Calculated properties

With HSE06, we obtain for Ta1 W5 in #164 a unit-cell volume (Z = 1) of 96.66 Å³.